First-principles data

Calculations on SrSn3Se4 (space group Pm) with HSE06 + spin-orbit coupling yield an intrinsic Seebeck coefficient at 600 K of -17 uV/K and an intrinsic Seebeck coefficient at 900 K of -36 uV/K.